| Formula | Symmetry | Method | Total spin moment [μB/formula unit] |
|---|---|---|---|
| Mo3Si4 | I4/mmm | r2SCAN | 0.00 |
| AlRe3O12 | R3 | r2SCANh | 0.00 |